At the PBEsol level, monoclinic Sr2GeO4 in P21/m, #11 shows a volume of the conventional unit cell of 217.4 Å³ and a number of formula units Z of 2. At the r2SCAN level, rhombohedral HgZnSeS in R3m, #160 shows a volume of the conventional unit cell (hexagonal axes) of 290.3 Å³ and a number of formula units Z of 3. At the r2SCAN level, wurtzite InP in P63mc, #186 shows a unit cell volume of 102.8 Å³, a number of formula units Z of 2 and a volume per atom of 25.70 Å³. According to PBE, trigonal SrZn2Si2 in P-3m1, #164 has a unit cell volume of 111.4 Å³ and a number of atoms in the cell of 5. At the PET-OMat-S (machine-learned potential) level, triclinic CsAgRuBrCl5 in P1, #1 shows a cell volume V (9 atoms) of 310.0 Å³ and a volume per atom of 34.45 Å³. At the PBEsol level, FeNiB2 in Amm2 shows a conventional cell volume of 62.08 Å³ and a number of atoms in the cell of 8. At the MACE-MPA-0 (machine-learned potential) level, orthorhombic Co2NiSi6 in Immm, #71 shows a volume of the conventional unit cell (Z = 2) of 235.3 Å³. At the rVV10 level, trigonal ReSn2S6 in P-3m1, #164 shows a unit cell volume (9 atoms) of 196.4 Å³. According to OFR2, cubic HfMnPdRh in F-43m, #216 has a unit cell volume (Z = 4) of 251.2 Å³. According to PBE, orthorhombic ZrTiSi2 in Pmn21, #31 has a unit cell volume (8 atoms) of 130.8 Å³. According to r2SCAN+rVV10, trigonal La3BiTe2 in P-3m1, #164 has a unit cell volume (12 atoms) of 416.2 Å³. At the r2SCAN level, tetragonal K5Cu10Mg2Sb4Se2F7 in I4/mmm, #139 shows a conventional cell volume (60 atoms) of 987.0 Å³. According to MACE-MPA-0 (machine-learned potential), CoNi3GeSi3 in Pm has a unit-cell volume of 98.67 Å³ and a number of formula units Z of 1. According to r2SCAN, orthorhombic Y3RhIr2 in Cmmm, #65 has a cell volume (Z = 2) of 239.3 Å³. According to PET-MAD-S 1.6+D3(BJ) (machine-learned potential), HfTi3Sn2C6 in P3m1 has a unit cell volume of 172.2 Å³, a number of atoms in the cell of 12 and a volume per atom of 14.35 Å³. According to PBEsol, triclinic Al3GaP4S12Se4 in P1, #1 has a volume of the conventional unit cell of 548.6 Å³ and a number of atoms in the cell of 24.